With rev-vdW-DF2, we obtain for LaH2Br (C2/m, no. 12) a unit cell volume (16 atoms) of 295.7 Å³.

With LDA, we obtain for Y3PS2 (Immm) a cell volume V of 243.4 Å³, a number of formula units Z of 2 and a volume per atom of 20.28 Å³.

With BLYP, we obtain for the platinum zinc silicide Pt2Zn2Si (P-3m1, no. 164) (remark: doubtful: it relaxed to a cell whose proportions differ from the given one's by over 8%) a conventional cell volume (Z = 1) of 85.89 Å³.

Calculations on Ag (R-3m, no. 166) with EAM (force field) yield a unit cell volume (hexagonal axes, 9 atoms) of 153.9 Å³.

With r2SCAN, we obtain for Ba6ZrTi4TaN12 (P21/m, no. 11) a cell volume V of 791.5 Å³, a number of atoms in the cell of 48 and a volume per atom of 16.49 Å³.

Calculations on C14 HoOs2 with r2SCAN yield a unit cell volume (Z = 4) of 211.8 Å³.

Calculations on the zirconium tungsten sulfide ZrWS5 (Pmn21, no. 31) with r2SCAN+rVV10 yield a volume of the unit cell (Z = 10) of 1390 Å³ and a volume per atom of 19.86 Å³.

Calculations on Al2Si2S5O (Cm, no. 8) with vdW-DF3-opt1 yield a conventional cell volume (20 atoms) of 351.0 Å³ and a volume per atom of 17.55 Å³.

With PET-OMat-S (machine-learned potential), we obtain for intermetallic FeCdGa5 (Ama2, no. 40) a unit cell volume (Z = 4) of 469.4 Å³.

With r2SCAN+rVV10, we obtain for LiMoTe2Cl (R3m, no. 160) a cell volume (hexagonal axes, 30 atoms) of 705.3 Å³.

Calculations on chalcopyrite AgInS2 with PBE0 yield a volume of the conventional unit cell (Z = 4) of 396.2 Å³.

Calculations on BaSr3SbBr5 (Imm2, no. 44) with r2SCAN yield a conventional cell volume (Z = 2) of 754.4 Å³.

Calculations on intermetallic SrCu2 (Fd-3m, no. 227) with PET-MAD-S 1.6 (machine-learned potential) yield a volume of the unit cell of 457.7 Å³, a number of formula units Z of 8 and a volume per atom of 19.07 Å³.

With r2SCAN, we obtain for Li16Cu32GaGe3Si12 (I4mm, no. 107) a cell volume of 1516 Å³ and a number of atoms in the cell of 128.

Calculations on zinc-blende MgSe with SevenNet-0+D3(BJ) (machine-learned potential) yield a unit cell volume (Z = 4) of 207.4 Å³ and a volume per atom of 25.92 Å³.

Calculations on chalcopyrite AgAlS2 (I-42d) with LAK yield a unit cell volume of 354.2 Å³ and a number of atoms in the cell of 16.

With PBEsol, we obtain for intermetallic PtCu3 (Pm-3m, no. 221) a unit cell volume (Z = 1) of 49.40 Å³.

With SevenNet-l3i5 (machine-learned potential), we obtain for the yttrium arsenide YAs (I4/mmm, no. 139) a unit cell volume (4 atoms) of 99.50 Å³.

With LDA, we obtain for AlBNP (P-6m2, no. 187) a cell volume of 60.30 Å³, a number of formula units Z of 1 and a volume per atom of 15.07 Å³.

With PBEsol, we obtain for WHfNbO6 (P312) a unit cell volume of 102.6 Å³ and a number of formula units Z of 1.

With r2SCAN, we obtain for Li2SrAg2 (I4/mmm) a cell volume of 235.1 Å³ and a number of formula units Z of 2.

Calculations on the silver zinc gold oxide AgZn3AuO5 (Cm, no. 8) with HSE06 yield a unit cell volume (20 atoms) of 263.2 Å³ and a volume per atom of 13.16 Å³.

With r2SCAN+D4, we obtain for C6H9PN2 (Cm, no. 8) a unit cell volume (36 atoms) of 493.2 Å³ and a volume per atom of 13.70 Å³.

Calculations on Zn3GeO4 (R3m, no. 160) with rVV10 yield a unit-cell volume (hexagonal axes) of 309.5 Å³ and a number of formula units Z of 3.

Calculations on intermetallic La2Au3Al (Pmm2, no. 25) with r2SCAN yield a unit cell volume (6 atoms) of 145.0 Å³.

Calculations on Ho2CoGeSi3 (Cmcm, no. 63) with PBE yield a unit cell volume (28 atoms) of 521.6 Å³.

With PBEsol, we obtain for 2H delafossite CuGaO2 a volume of the conventional unit cell of 87.53 Å³ and a number of atoms in the cell of 8.

Calculations on Cr4CP3 (C2) with PBEsol yield a volume of the unit cell of 343.0 Å³ and a number of atoms in the cell of 32.

With r2SCAN+SOC, we obtain for intermetallic IrAuSn4 (P4/mmm, no. 123) a conventional cell volume (6 atoms) of 138.5 Å³.

Calculations on the hafnium titanium palladium oxide HfTiPd4O12 (C2/m, no. 12) with r2SCAN yield a unit-cell volume of 387.5 Å³, a number of atoms in the cell of 36 and a volume per atom of 10.77 Å³.

With r2SCAN, we obtain for Pa2O4Te (R-3m, no. 166) a unit-cell volume (hexagonal axes) of 321.9 Å³ and a number of atoms in the cell of 21.

Calculations on Sc2ZrAg6 (C2/m) with r2SCAN yield a unit cell volume of 340.4 Å³ and a number of atoms in the cell of 18.